1. LaZnP in Cmcm, #63: PET-OMat-S (machine-learned potential) unit cell volume 253.4 Å³, number of atoms in the cell 12, volume per atom 21.12 Å³
2. Sn₅SiGe₆ in P3m1, #156: MS2 volume of the unit cell (Z = 1) 328.2 Å³
3. 15R-SiC in R3m, #160: MACE-MPA-0 (machine-learned potential) unit cell volume (hexagonal axes, Z = 15) 317.1 Å³, volume per atom 10.57 Å³
4. C₅H₁₆CdCl₂O₉P₂ in P1̄, #2: r2SCAN+rVV10 unit cell volume 714.0 Å³, number of atoms in the cell 70
5. NaFeS₂ in P1, #1: r2SCAN+rVV10 conventional cell volume (20 atoms) 444.4 Å³
6. HfSnCl₈ in P2, #3: PET-OMat-S+D3(BJ) (machine-learned potential) volume of the conventional unit cell 275.5 Å³, number of atoms in the cell 10, volume per atom 27.55 Å³
7. Sb₃Te₂ in R3̄m, #166: LDA cell volume (hexagonal axes) 447.4 Å³, number of formula units Z 3, volume per atom 29.82 Å³
8. ScPdCuSi2 in I-4m2: r²SCAN unit cell volume 152.7 Å³, number of formula units Z 2
9. Sc₃Au₂Pt in P4/mmm, #123: SevenNet-0 (machine-learned potential) unit-cell volume 116.1 Å³, number of atoms in the cell 6
10. rock-salt PrAs: r2SCAN-L cell volume 225.8 Å³, number of atoms in the cell 8
11. ScSr2NbO6 in P4/mmm: r²SCAN conventional cell volume (Z = 1) 133.1 Å³
12. Sr₂TiSnO₆ in I4/m, #87: rigid-ion Morse (force field) (remark: doubtful) unit-cell volume (Z = 2) 254.7 Å³
13. B2 TiAu in Pm3̄m, #221: r²SCAN conventional cell volume 34.60 Å³, number of atoms in the cell 2, volume per atom 17.30 Å³
14. RbKSnBr₄ in I4mm, #107: r2SCAN+rVV10 unit cell volume 551.5 Å³, number of atoms in the cell 14
15. CB₄Cl₆O in R3m, #160: HSE06+D3 unit cell volume (hexagonal axes) 828.6 Å³, number of atoms in the cell 36
16. PdS₆Cl₂ in P2₁/c, #14: vdW-DF3-opt2 unit cell volume 493.4 Å³, number of formula units Z 2